Computed values

r²SCAN+rVV10 gives Ti$_3$TaS$_8$ [R$\bar{3}$m] a color coordinate L* of 71, a redness (a*) of -3, a CIELAB b* of 23 and a metric chroma C*$_{ab}$ of 24.
r²SCAN+rVV10 predicts that Ta2NiSe4S2 [C2/m] has a color coordinate L* of 66, a redness (a*) of 1, a CIELAB b* of 0.00 and a metric chroma C*$_{ab}$ of 1.
r²SCAN predicts that La8Ag [I4/mmm] has a color coordinate L* of 90, a redness (a*) of -2, a CIELAB b* of 1 and a metric chroma C*$_{ab}$ of 2.
r²SCAN gives TiRu$_3$Be$_8$ [P3m1] a color coordinate L* of 81, a redness (a*) of 0.00, a CIELAB b* of 1 and a metric chroma C*$_{ab}$ of 1.
r²SCAN predicts that PdAuZn$_6$ [C2/m] has a color coordinate L* of 87, a redness (a*) of 2, a CIELAB b* of 7 and a metric chroma C*$_{ab}$ of 7.
r²SCAN gives AgTeF$_6$ [P$\bar{3}$1c] a color coordinate L* of 48, a redness (a*) of 33, a CIELAB b* of 69 and a metric chroma C*$_{ab}$ of 76.
r²SCAN predicts that ScAg$_5$Zn$_2$ [Amm2] has a color coordinate L* of 81, a redness (a*) of 1, a CIELAB b* of 2 and a metric chroma C*$_{ab}$ of 2.
r²SCAN gives Sc$_3$IrGa$_3$Ge$_2$ [P$\bar{6}$2m] a color coordinate L* of 76, a redness (a*) of 1, a CIELAB b* of -2 and a metric chroma C*$_{ab}$ of 2.
r²SCAN gives ordered BaPt$_2$Sn$_{1.5}$Ge$_{0.5}$ [P$\bar{4}$m2] a color coordinate L* of 82, a redness (a*) of 1, a CIELAB b* of 16 and a metric chroma C*$_{ab}$ of 16.
r²SCAN gives YNiZn$_3$ [P2$_1$/m] a color coordinate L* of 83, a redness (a*) of 2, a CIELAB b* of 5 and a metric chroma C*$_{ab}$ of 5.
r²SCAN gives Sc$_2$HfAuN [P4/mmm] a color coordinate L* of 74, a redness (a*) of -4, a CIELAB b* of -7 and a metric chroma C*$_{ab}$ of 8.
r²SCAN gives Sc$_6$AgZn$_5$ [Cmmm] a color coordinate L* of 74, a redness (a*) of 1, a CIELAB b* of 1 and a metric chroma C*$_{ab}$ of 1.
r²SCAN gives AgGa$_2$Sn [C2/c] a color coordinate L* of 92, a redness (a*) of 0.00, a CIELAB b* of 0.00 and a metric chroma C*$_{ab}$ of 0.00.
r²SCAN+rVV10 gives Ba$_2$LaYSe$_4$ [P2/m] a color coordinate L* of 30, a redness (a*) of 13, a CIELAB b* of -12 and a metric chroma C*$_{ab}$ of 18.
r²SCAN predicts that Ti$_5$ZnAl$_2$ [I4/mmm] has a color coordinate L* of 77, a redness (a*) of 1, a CIELAB b* of -2 and a metric chroma C*$_{ab}$ of 2.
r²SCAN predicts that La$_4$Ni$_2$Ag [Cmcm] has a color coordinate L* of 77, a redness (a*) of 3, a CIELAB b* of 3 and a metric chroma C*$_{ab}$ of 4.
r²SCAN gives Fe$_6$AlSi [P4/mmm] a color coordinate L* of 78, a redness (a*) of 1 and a metric chroma C*$_{ab}$ of 1.
r²SCAN predicts that LaFe$_2$Ga$_2$C [P4/mmm] has a color coordinate L* of 76, a redness (a*) of 2, a CIELAB b* of 0.00 and a metric chroma C*$_{ab}$ of 2.
r²SCAN gives Cu$_4$Au$_5$Ga [P4/mmm] a color coordinate L* of 87, a redness (a*) of 2, a CIELAB b* of 15 and a metric chroma C*$_{ab}$ of 15.
r²SCAN predicts that Ca$_3$MgPt$_8$ [R3m] has a color coordinate L* of 80, a redness (a*) of 3, a CIELAB b* of 1 and a metric chroma C*$_{ab}$ of 3.
r²SCAN gives Sr$_2$Rh$_3$PtSn$_4$ [P$\bar{4}$m2] a color coordinate L* of 78, a redness (a*) of 2, a CIELAB b* of 9 and a metric chroma C*$_{ab}$ of 9.
r²SCAN predicts that TiTaMoRu [F$\bar{4}$3m] has a color coordinate L* of 82, a redness (a*) of 2, a CIELAB b* of 3 and a metric chroma C*$_{ab}$ of 4.
r²SCAN gives IrGa$_2$ [Pnma] a color coordinate L* of 73, a redness (a*) of 2, a CIELAB b* of -1 and a metric chroma C*$_{ab}$ of 2.
r²SCAN predicts that Tb$_2$Ru$_3$Ge$_5$ [Ibam] has a color coordinate L* of 73, a redness (a*) of -2, a CIELAB b* of 1 and a metric chroma C*$_{ab}$ of 2.
r²SCAN gives Sc$_8$As$_3$PTe$_4$ [R$\bar{3}$m] a color coordinate L* of 64, a redness (a*) of 1, a CIELAB b* of 0.00 and a metric chroma C*$_{ab}$ of 1.
r²SCAN predicts that Sc$_2$HfRh [Cmcm] has a color coordinate L* of 77, a redness (a*) of -1, a CIELAB b* of 5 and a metric chroma C*$_{ab}$ of 5.
r²SCAN gives Mg$_3$NbRh$_4$ [I4/mmm] a color coordinate L* of 78, a redness (a*) of 0.00, a CIELAB b* of 1 and a metric chroma C*$_{ab}$ of 1.
r²SCAN+U predicts that Sr$_3$Mn$_2$IrO$_9$ [P$\bar{3}$m1] has a color coordinate L* of 61, a redness (a*) of 9, a CIELAB b* of 4 and a metric chroma C*$_{ab}$ of 10.
r²SCAN predicts that TiPt$_5$Al [P4/mmm] has a color coordinate L* of 83, a redness (a*) of 0.00, a CIELAB b* of -3 and a metric chroma C*$_{ab}$ of 3.
r²SCAN predicts that Ta$_3$PdN [Cmcm] has a color coordinate L* of 79, a redness (a*) of -1, a CIELAB b* of 1 and a metric chroma C*$_{ab}$ of 2.
r²SCAN gives MgIrPt2 [Cmmm] a color coordinate L* of 87, a redness (a*) of -1, a CIELAB b* of 4 and a metric chroma C*$_{ab}$ of 5.
r²SCAN predicts that Ti$_2$IrPt [P4/mmm] has a color coordinate L* of 78, a redness (a*) of 1, a CIELAB b* of 0.00 and a metric chroma C*$_{ab}$ of 1.